Computed values

Compound	Symmetry	Case	lab value	Functional	Result
NiSO4·H2O	C2/c	-	-	r²SCAN+U and HSE06	frequency of the strongest IR mode 3237 cm-1; intensity of the strongest IR band 2813 km/mol; ΣI_IR 8265 km/mol; ω<sub>LO</sub>,max 3329 cm-1
KBiP4O12	P21/c	-	-	HSE	calculated energy gap 6.54 eV
Tl2TeI6	P21/c	-	-	r²SCAN+rVV10	pressure coefficient of the band gap dE_g/dP -127 meV/GPa; calculated dE_g/d ln V 2.07 eV; calculated derivative of the smallest direct gap with respect to ln V 2.28 eV; bulk modulus (K) 16.3 GPa
monoclinic Mo<sub>6</sub>MgTe<sub>6</sub>	C2/m, no. 12	-	-	r²SCAN+rVV10	Mo 4d contribution to N(E<sub>F</sub>) in states per eV per Mo atom 0.26; Te 5s contribution to N(E<sub>F</sub>) in states per eV per Te atom 0.001; Te 5p contribution to N(E<sub>F</sub>) in states per eV per Te atom 0.063
monoclinic Ti<sub>5</sub>N<sub>2</sub>(301) slab	C2/c, no. 15	terminated by Ti<sub>0.5</sub>N<sub>0.5</sub> (out of Ti<sub>3</sub>N<sub>2</sub>), with half a plane of Ti, half a plane of Ti, Ti<sub>2.5</sub>N<sub>1.5</sub> (out of Ti<sub>3</sub>N<sub>2</sub>) and Ti beneath	-	r²SCAN	directionally averaged tensile surface stress 1.1 N/m
Ag2ZnSiSe2Te2	C2	-	-	HSE	average volume per atom 27.2 Å³/atom
monoclinic CuYBaTe<sub>3</sub>	P2<sub>1</sub>/m, no. 11	-	-	r²SCAN+rVV10	electron density-of-states effective mass 0.84 m0; N<sub>C</sub> (300 K) 1.9e+19 per cm³; gap to the next-higher conduction band 0.44 eV; valence-band hole effective mass 0.77 m0; hole density-of-states effective mass 1.4 m0; VB effective density of states at room temperature 4e+19 per cm³
BeSe	P63/mmc	at 8 GPa	BeSe (zincblende, F-43m) at ambient pressure: smallest direct gap = 5.5 eV (direct gap at zone centre)	evGW0@r²SCAN	calculated minimum direct energy gap 3.637 eV
RbNp3O9	Pm	-	-	r²SCAN	magnetization 0.10 T
cubic Li<sub>4</sub>Be<sub>3</sub>P<sub>3</sub>O<sub>12</sub>I	P-43n, no. 218	-	-	r²SCAN	bulk modulus K 74 GPa
cubic Ga<sub>7</sub>HfSb<sub>8</sub>	F-43m, no. 216	-	-	r²SCAN+rVV10	net magnetic moment μ 0.00 μB/atom
orthorhombic Mo<sub>2</sub>BC	Cmcm, no. 63	-	-	optB88-vdW	bulk modulus K 313 GPa